* hcp Co (No. 194): CHGNet 0.3.0 (machine-learned potential) cell volume 21.79 Å³, number of atoms in the cell 2
* Ti3O5 (No. 36): r2SCAN+U cell volume (32 atoms) 378.6 Å³
* Sr2CsI5 (No. 14): DFT-HSE06 cell volume 1389 Å³, number of atoms in the cell 32
* Na2SrMgBi2 (P-4m2): PBE0 cell volume (6 atoms) 208.3 Å³, volume per atom 34.72 Å³
* Al5P3Se3 (No. 25): HSEsol cell volume 242.6 Å³, number of atoms in the cell 11, volume per atom 22.05 Å³
* AlGaIn2Sb4 (No. 115): DFT-r2SCAN cell volume 256.8 Å³, number of formula units Z 1
* Ti2NiMnO6 (No. 146): PET-OMat-S (machine-learned potential) (remark: not the ground state) cell volume (hexagonal axes) 324.0 Å³, number of atoms in the cell 30, volume per atom 10.80 Å³
* Ir2NaAs2 (No. 139): DFT-r2SCAN cell volume (10 atoms) 198.1 Å³, volume per atom 19.81 Å³
* InSeCl (No. 58): HSE06+D3 cell volume (Z = 4) 327.5 Å³, volume per atom 27.29 Å³
* Mg4Ba4Si3Ge (No. 6): DFT-r2SCAN cell volume 335.0 Å³, number of formula units Z 1
* MoWHf2N4 (No. 12): DFT-PBEsol cell volume 170.8 Å³, number of atoms in the cell 16
* Co2TaHf (No. 63): DFT-r2SCAN cell volume 242.2 Å³, number of formula units Z 4
* NiFe2Mn (No. 166): DFT-r2SCAN cell volume (hexagonal axes) 146.6 Å³, number of formula units Z 3
* SnTi2SrO6 (No. 123): DFT-r2SCAN cell volume 119.7 Å³, number of atoms in the cell 10
* RuPd2Se2 (No. 72): DFT-r2SCAN cell volume 340.0 Å³, number of atoms in the cell 20
* YVO4 (I41/amd): DFT-r2SCAN cell volume (24 atoms) 319.3 Å³
* NbBiTe4 (No. 11): PBE+D3(BJ) cell volume (12 atoms) 338.8 Å³
* GaAl6As5Sb2 (R3m): DFT-PBEsol cell volume (hexagonal axes) 1031 Å³, number of formula units Z 3
* SiCO4 (Cc): DFT-PBE cell volume (24 atoms) 299.4 Å³
* Sc5GeTe5 (No. 12): PET-MAD-S 1.6 (machine-learned potential) cell volume 588.9 Å³, number of formula units Z 2
* Nb5Fe (C2/m): HSE12s (remark: doubtful) cell volume (12 atoms) 209.0 Å³
* ThSi3O8 (No. 12): DFT-r2SCAN cell volume 271.4 Å³, number of formula units Z 2
* Au5In4Bi (P3m1): DFT-HSE06 cell volume 234.8 Å³, number of formula units Z 1, volume per atom 23.48 Å³
* NbAlBa2O6 (No. 225): DFT-PBEsol cell volume (40 atoms) 503.0 Å³, volume per atom 12.57 Å³